formula  case  functional  remark  highest stable charge [e]  lowest stable charge [e]
GaN  B at the Ga position neighboring a N self-interstitial  DFT-HSE06  shallow levels aren't counted  3  -1